compound; symmetry; theory; Fermi-level density of states [per eV per atom]
ordered Mg₀.₅Zn₀.₅Zr; #8; r2SCAN meta-GGA; 0.80
LaCo2Zn5; Immm; r2SCAN meta-GGA; 0.47